Computed values

compound; space group; method; calculated absorption onset relative to the band gap [eV]; direct-transition absorption onset at α = 10 × 10⁴ cm⁻¹ [eV]; α_dir(589 nm) [per μm]; maximum theoretical PV efficiency for a 0.5-micrometer-thick absorber (direct absorption only) [%]
PaNaSe₂S; Cmcm, #63; r²SCAN+rVV10 shifted to the HSE06 gap; 0.15; 2.50; 0.00; 14.2